r2SCAN gives Sr2Zr7O16 (space group R-3) a VB1–VB2 splitting of 0.13 eV.
r2SCAN gives TaNi6Ga (space group P4/mmm) a heat of formation of -0.3 eV atom⁻¹.
r²SCAN+rVV10 gives AgNb2Te4 (space group Pm) a shear modulus G of 24.0 GPa, a modulus of elasticity of 63.0 GPa, a Poisson's ratio of 0.31, a density of 7.37 g/cm^3, an inverse volume compressibility of 55.0 GPa and a universal anisotropic index of 1.2.
HSE06+D3(BJ) predicts that C7H5BrS2 (space group P21) has a computed band gap of 2.1 eV.
As measured, Al2TiO5 (Cmcm) has a thermal conductivity of 2 W/(m K) (tialite, ceramic, sintered at 1500 C, density only 2.9-3.0 g/cm3) and a thermal conductivity of 2 W/(m K) (orthorhombic, ceramic, 293 K). r2SCAN predicts that β-Al2TiO5 (space group Cmcm) (300 K) has an a-axis lattice thermal conductivity of 12 W/m·K, a κ_lat (b axis) of 13 W/m·K and a lattice thermal conductivity along the c axis of 12 W/m·K.
r2SCAN predicts that Ba2ZnAl7 (space group P-4m2) has a resistivity × MFP, worst axis of 76.0 ×10⁻¹⁶ Ω m².
r2SCAN predicts that Ho3Pd4Ge4 (space group Immm) has a Ho 5d orbital occupancy per atom of 2.1, a normalized first moment of the occupied Ho 5d projected density of states about E_F of -2.74 eV, a Pd 4d orbital occupancy per atom of 9.2, a normalized first moment of the occupied Pd 4d projected density of states about E_F of -3.59 eV, a Ge 4s orbital occupancy per atom of 1.3 and a normalized first moment of the occupied Ge 4s projected density of states about E_F of -9.05 eV.
PET-OMat-S (machine-learned potential) predicts that La2Y2GePTe2 (space group P2/m) has a K_0 of 60 GPa.
PBEsol gives MgPd2Zn (space group P4/mmm) (ordering with P4/mmm symmetry, 67% of pairs unlike) a volume per atom of 14 Å³/atom.
r²SCAN with HSE06 band edges predicts that the Sm(Zn) defect in KZn4P3 (space group R-3m) (6c position, (x, y, z) = (0, 0, 0.2), growth chemical potentials minimizing the defect's E_form) has an E_f(q = +1, E_F = E_VBM) of 1.03 eV.
r2SCAN gives Y2Ni2Ga (space group C2/c) a DOS at the Fermi level of 0.72 per eV per atom.
r²SCAN+rVV10 gives Bi4GeS7 (space group P-3m1) a ⟨V_Bader⟩(Bi) of 22.2 Å3, a ⟨V_Bader⟩(Ge) of 17.1 Å3 and a ⟨V_Bader⟩(S) of 27.8 Å3.